1. LiTl2MnF6 (space group I4/mmm): HSE06 hybrid DFT calculated direct band gap 3.04 eV, calculated electronic band gap Eg with SOC included 3.04 eV
2. NaCu2CmF8 (space group I422): r2SCAN+U calculated direct band gap 2.33 eV, calculated electronic band gap Eg with SOC included 1.60 eV